Calculated properties

r2SCAN predicts that Cu3Au-type Ni3Sn has an electrons per atom (filled shells, Ni 3d) of 8.9, a band centre from the Fermi level (filled shells, Ni 3d) of -1.71 eV, an electrons per atom (filled shells, Sn 5s) of 1.5, a band centre from the Fermi level (filled shells, Sn 5s) of -8.46 eV, an electrons per atom (filled shells, Sn 5p) of 2.9 and a band centre from the Fermi level (filled shells, Sn 5p) of -4.50 eV.